At the DFT (r2SCAN) level, HfCr2Al4 (space group I4/mmm) shows a Hf-5d N(E_F) per eV per Hf atom of 0.43, a Cr-3d N(E_F) per eV per Cr atom of 0.20 and an Al-3p N(E_F) per eV per Al atom of 0.051.
According to DFT (r2SCAN), Nb3SeS3 (space group P6_3/m) has a Nb-4d N(E_F) per eV per Nb atom of 0.77, a Se-4p N(E_F) per eV per Se atom of 0.26 and a S-3p N(E_F) per eV per S atom of 0.13.
According to DFT (r2SCAN), Y4AgIn (space group P4/mmm) has an Y-4d N(E_F) per eV per Y atom of 0.74, an Ag-4d N(E_F) per eV per Ag atom of 0.058, an In-5s N(E_F) per eV per In atom of 0.030 and an In-5p N(E_F) per eV per In atom of 0.33.
At the DFT (r2SCAN) level, Ag12Te6Se (space group R-3) shows an Ag-4d N(E_F) per eV per Ag atom of 0.14, a Te-5s N(E_F) per eV per Te atom of 0.006, a Te-5p N(E_F) per eV per Te atom of 0.93 and a Se-4p N(E_F) per eV per Se atom of 0.96.
At the DFT (r2SCAN) level, LaSbO (space group C2/m) shows a La-5d N(E_F) per eV per La atom of 0.009, a La-4f N(E_F) per eV per La atom of 0.004, a Sb-5s N(E_F) per eV per Sb atom of 0.004, a Sb-5p N(E_F) per eV per Sb atom of 0.029 and an O-2p N(E_F) per eV per O atom of 0.001.
According to DFT (r2SCAN), BaCa2Cu2Ge2 (space group R-3m) has a Ba-5d N(E_F) per eV per Ba atom of 0.29, a Ca-3d N(E_F) per eV per Ca atom of 0.28, a Cu-3d N(E_F) per eV per Cu atom of 0.064, a Ge-4s N(E_F) per eV per Ge atom of 0.003 and a Ge-4p N(E_F) per eV per Ge atom of 0.20.
At the DFT (r2SCAN) level, TiNbIn (space group P6_3/mmc) shows a Ti-3d N(E_F) per eV per Ti atom of 0.59, a Nb-4d N(E_F) per eV per Nb atom of 0.68, an In-5s N(E_F) per eV per In atom of 0.010 and an In-5p N(E_F) per eV per In atom of 0.079.
At the DFT (r2SCAN) level, SrCaAgSi3 (space group Fmmm) shows a Sr-4d N(E_F) per eV per Sr atom of 0.22, a Ca-3d N(E_F) per eV per Ca atom of 0.11, an Ag-4d N(E_F) per eV per Ag atom of 0.011 and a Si-3p N(E_F) per eV per Si atom of 0.12.